Computed values

Task: estimate the DFT-r2SCAN result for Ce2Cu2In in P4/mbm.
Answer: ρ_calc 7.50 g/cm^3, energy above the convex hull of competing phases -10 meV/atom, cohesive energy of the solid 3.94 eV atom⁻¹ and electronic density of states at the Fermi level N(E_F) 0.95 per eV per atom

Q: What does DFT-r2SCAN give for triclinic Bi₂LuO₈Re in P1?
A: The ρ_calc is 7.33 g/cm^3 and the cohesive energy of the solid is 5.26 eV atom⁻¹.

Task: estimate the r2SCAN+U result for tetragonal FeO₆RuSr₂ in P4/mmm.
Answer: ρ_calc 5.85 g/cm^3, energy above the convex hull of competing phases 42 meV/atom and electronic density of states at the Fermi level N(E_F) 0.05 per eV per atom

Task: estimate the DFT-r2SCAN result for orthorhombic Be₂IP in Pna2₁.
Answer: ρ_calc 3.65 g/cm^3, energy above the convex hull of competing phases 114 meV/atom and cohesive energy of the solid 3.40 eV atom⁻¹

Task: estimate the r2SCAN+rVV10 result for tetragonal AuBaGe₃ in I4mm.
Answer: ρ_calc 8.19 g/cm^3, energy above the convex hull of competing phases -15 meV/atom, cohesive energy of the solid 4.14 eV atom⁻¹ and electronic density of states at the Fermi level N(E_F) 0.23 per eV per atom

Q: What does DFT-r2SCAN give for tetragonal Cl₅Cs₂Ni in P4/mmm?
A: The ρ_calc is 3.20 g/cm^3, the energy above the convex hull of competing phases is 9 meV/atom and the cohesive energy of the solid is 3.15 eV atom⁻¹.

Q: What does DFT-PBE give for beta-BiKSe₂?
A: The ρ_calc is 5.37 g/cm^3, the energy above the convex hull of competing phases is -55 meV/atom and the cohesive energy of the solid is 2.96 eV atom⁻¹.

Task: estimate the DFT-r2SCAN result for monoclinic Al₂CdS₃Se in P2₁.
Answer: ρ_calc 3.44 g/cm^3, energy above the convex hull of competing phases 3 meV/atom and cohesive energy of the solid 3.92 eV atom⁻¹